DFT results

| formula | space group | system | method | result |
|---|---|---|---|---|
| FeRhPt6 | P4/mmm | - | r²SCAN | ΔHf -0.15 eV atom⁻¹ |
| Pd4Se | P-42_1c | +1.2% uniaxial strain along [001] | OFR2 | cell volume per atom 15.6 Å³ per atom |